First-principles data

BaGeSe2 in Pmc21 | r2SCAN+rVV10 | computed lowest direct bandgap 1.09 eV
Ba3Al2(HPO3)6 in R-3 | r2SCAN | electric field gradient Vzz at Ba -10.4 ×10²¹ V/m² | electric field gradient asymmetry η at the barium nucleus 0.85 | Ba quadrupolar coupling constant CQ (absolute value) 59.3 MHz | highest-frequency Ba NQR line 33.0 MHz